BiLa2 (I4/mmm) | PET-OMAD-S (machine-learned potential) | conventional cell volume (12 atoms) 396.7 Å³ | volume per atom 33.06 Å³
SrO2H2 (Pnma) | revPBE+D3 | conventional cell volume 233.0 Å³ | number of formula units Z 4 | volume per atom 11.65 Å³
PdNiMn2Sb2 (R3m) | PET-OMat-S (machine-learned potential) | conventional cell volume (hexagonal axes, Z = 3) 335.9 Å³
antifluorite Li2S | HSE06 | conventional cell volume (12 atoms) 182.8 Å³
V2Ni2O7 (P2_1/c) | r²SCAN+U | conventional cell volume 499.8 Å³ | number of atoms in the cell 44 | volume per atom 11.36 Å³
VTiCN (P4mm) | MACE-MPA-0 (machine-learned potential) | conventional cell volume 75.07 Å³ | number of formula units Z 2 | volume per atom 9.384 Å³
PbSn2Ge3Si4 (Pm) | PET-MAD-S 1.6 (machine-learned potential) | conventional cell volume 516.2 Å³ | number of formula units Z 2
TlAgTe2 (P4/nmm) | r²SCAN+rVV10 | conventional cell volume 235.0 Å³ | number of atoms in the cell 8
AlV8Ge2 (C2/m) | r²SCAN | conventional cell volume (22 atoms) 298.6 Å³
PtBa3O4 (Cmm2) | r²SCAN | conventional cell volume 1200 Å³ | number of atoms in the cell 64
CdBi3Ge3As5O24 (P3) | HSE06 | conventional cell volume 420.1 Å³ | number of formula units Z 1 | volume per atom 11.67 Å³
Ag2Tl2SeS (P4mm) | PBEsol | conventional cell volume (6 atoms) 140.7 Å³
Au | PBEsol+D3(BJ) | conventional cell volume (4 atoms) 66.85 Å³ | volume per atom 16.71 Å³
Pt5Se4 (P21/c) | optB86b-vdW | conventional cell volume (Z = 2) 339.8 Å³
CaHfCu4Al2 (P-6m2) | r²SCAN | conventional cell volume (8 atoms) 131.8 Å³ | volume per atom 16.48 Å³
Li2ZnSnS4 (I-42m) | LDA | conventional cell volume (Z = 2) 320.6 Å³
AuPO2 (Pm) | r²SCAN+D3(BJ) | conventional cell volume (Z = 1) 59.45 Å³
CaZnCu4O6 (Pmm2) | LDA+U | conventional cell volume 121.3 Å³ | number of atoms in the cell 12
RuSi (Cmcm) | r²SCAN+rVV10 | conventional cell volume (Z = 4) 104.0 Å³
Al3Ni5La8I3 (P-6m2) | r²SCAN | conventional cell volume (19 atoms) 564.1 Å³ | volume per atom 29.69 Å³
O (Cmme) | LDA | conventional cell volume (8 atoms) 84.03 Å³
Al3GaLiP3Se2 (Cmc2_1) | r²SCANh | conventional cell volume 856.4 Å³ | number of formula units Z 4
famatinite Cu3SbS4 (I-42m) | PBEsol | conventional cell volume (Z = 2) 303.2 Å³
Ga6NSbP2As2 (Pm) | PBEsol | conventional cell volume 246.2 Å³ | number of atoms in the cell 12